| Crystal | Space group | Functional | Incompressibility [GPa] | measured |
|---|---|---|---|---|
| tetragonal Pt<sub>5</sub>Sc<sub>4</sub>Y | #123 | r2SCAN | 144 | - |
| orthorhombic Zn<sub>2</sub>Co | #63 | r2SCAN | 134 | - |
| indium mononitride | - | r2SCAN | 140 | bulk modulus 139 GPa (wurtzite, from measured elastic constants) |
| tetragonal Al<sub>10</sub>Ag<sub>3</sub>Na<sub>4</sub>Si<sub>4</sub> | #129 | r2SCAN | 55 | - |